Ge1 N2 Sb1 Ti4 (P-6m2) by r²SCAN -> Sb quadrupolar coupling magnitude 280 MHz, maximum antimony nuclear quadrupole resonance (NQR) frequency 84.1 MHz, EFG tensor eigenvalue Vzz for N -0.34 ×10²¹ V/m², EFG asymmetry (N) 0.00, N quadrupolar coupling magnitude 0.169 MHz, maximum nitrogen nuclear quadrupole resonance (NQR) frequency 0.127 MHz
Ca2 Ga1 N1 Ru1 (P4/mmm) by r²SCAN -> Ru quadrupolar coupling magnitude 184 MHz, maximum ruthenium nuclear quadrupole resonance (NQR) frequency 55.1 MHz, EFG tensor eigenvalue Vzz for Ga -3.37 ×10²¹ V/m², EFG asymmetry (Ga) 0.00, Ga quadrupolar coupling magnitude 13.9 MHz, maximum gallium nuclear quadrupole resonance (NQR) frequency 6.96 MHz
CsRbGeSe2S (C2/m) by r²SCAN+rVV10 -> Rb quadrupolar coupling magnitude 8.94 MHz, maximum rubidium nuclear quadrupole resonance (NQR) frequency 4.47 MHz, EFG tensor eigenvalue Vzz for Ge -8.03 ×10²¹ V/m², EFG asymmetry (Ge) 0.83, Ge quadrupolar coupling magnitude 38.1 MHz, maximum germanium nuclear quadrupole resonance (NQR) frequency 5.98 MHz
NaLiZnF4 (Cmcm) by r²SCAN -> Li quadrupolar coupling magnitude 0.082 MHz, maximum lithium nuclear quadrupole resonance (NQR) frequency 0.044 MHz, EFG tensor eigenvalue Vzz for Zn 4.96 ×10²¹ V/m², EFG asymmetry (Zn) 0.36, Zn quadrupolar coupling magnitude 14.6 MHz, maximum zinc nuclear quadrupole resonance (NQR) frequency 4.28 MHz
Bi2 Ni1 Zr4 (I4/mcm) by r²SCAN -> Ni quadrupolar coupling magnitude 18.7 MHz, maximum nickel nuclear quadrupole resonance (NQR) frequency 9.34 MHz, EFG tensor eigenvalue Vzz for Bi -6.79 ×10²¹ V/m², EFG asymmetry (Bi) 0.09, Bi quadrupolar coupling magnitude 69.3 MHz, maximum bismuth nuclear quadrupole resonance (NQR) frequency 11.5 MHz
CoTcO4Br (P-1) by r²SCAN+U+rVV10 -> Tc quadrupolar coupling magnitude 9.23 MHz, maximum technetium nuclear quadrupole resonance (NQR) frequency 1.50 MHz, EFG tensor eigenvalue Vzz for Br -15.4 ×10²¹ V/m², EFG asymmetry (Br) 0.64, Br quadrupolar coupling magnitude 115 MHz, maximum bromine nuclear quadrupole resonance (NQR) frequency 61.2 MHz
Sr2MgRh4P3 (P-4m2) by r²SCAN -> Mg quadrupolar coupling magnitude 0.632 MHz, maximum magnesium nuclear quadrupole resonance (NQR) frequency 0.189 MHz
Na2MgGeO4 (Pc) by r²SCAN -> Ge quadrupolar coupling magnitude 2.24 MHz, maximum germanium nuclear quadrupole resonance (NQR) frequency 0.348 MHz
Ag3 Ca1 Zn2 (P6_3/mmc) by r²SCAN -> Zn quadrupolar coupling magnitude 12.5 MHz, maximum zinc nuclear quadrupole resonance (NQR) frequency 3.74 MHz
Al2 Mg1 S6 Te1 (C2/c) by r²SCAN -> Al quadrupolar coupling magnitude 6.47 MHz, maximum aluminum nuclear quadrupole resonance (NQR) frequency 1.93 MHz, EFG tensor eigenvalue Vzz for Te 16.4 ×10²¹ V/m², EFG asymmetry (Te) 0.62
CaScBi (I4/mmm) by r²SCAN+rVV10 -> Sc quadrupolar coupling magnitude 19.9 MHz, maximum scandium nuclear quadrupole resonance (NQR) frequency 4.11 MHz, EFG tensor eigenvalue Vzz for Bi 0.23 ×10²¹ V/m², EFG asymmetry (Bi) 0.00, Bi quadrupolar coupling magnitude 2.30 MHz, maximum bismuth nuclear quadrupole resonance (NQR) frequency 0.384 MHz
Bi1 La1 Pd2 (P6_3/mmc) by r²SCAN -> Pd quadrupolar coupling magnitude 34.9 MHz, maximum palladium nuclear quadrupole resonance (NQR) frequency 10.5 MHz, EFG tensor eigenvalue Vzz for Bi -33.1 ×10²¹ V/m², EFG asymmetry (Bi) 0.00, Bi quadrupolar coupling magnitude 337 MHz, maximum bismuth nuclear quadrupole resonance (NQR) frequency 56.2 MHz
ThNi2Si2 (I4/mmm) by r²SCAN -> Ni quadrupolar coupling magnitude 0.615 MHz, maximum nickel nuclear quadrupole resonance (NQR) frequency 0.308 MHz, EFG tensor eigenvalue Vzz for Si 2.60 ×10²¹ V/m², EFG asymmetry (Si) 0.00
Pd1 Zn1 Zr2 (I4/mmm) by r²SCAN -> Pd quadrupolar coupling magnitude 18.9 MHz, maximum palladium nuclear quadrupole resonance (NQR) frequency 5.67 MHz, EFG tensor eigenvalue Vzz for Zn -5.08 ×10²¹ V/m², EFG asymmetry (Zn) 0.00, Zn quadrupolar coupling magnitude 15.0 MHz, maximum zinc nuclear quadrupole resonance (NQR) frequency 4.50 MHz
B2 Ru5 Ta2 Zn1 (P4/mbm) by r²SCAN -> Zn quadrupolar coupling magnitude 1.12 MHz, maximum zinc nuclear quadrupole resonance (NQR) frequency 0.336 MHz, EFG tensor eigenvalue Vzz for B 0.29 ×10²¹ V/m², EFG asymmetry (B) 0.39, B quadrupolar coupling magnitude 0.288 MHz, maximum boron nuclear quadrupole resonance (NQR) frequency 0.148 MHz
Rh5 Sc2 Si2 Zn1 (P4/mbm) by r²SCAN -> Zn quadrupolar coupling magnitude 2.18 MHz, maximum zinc nuclear quadrupole resonance (NQR) frequency 0.654 MHz, EFG tensor eigenvalue Vzz for Si -1.66 ×10²¹ V/m², EFG asymmetry (Si) 0.30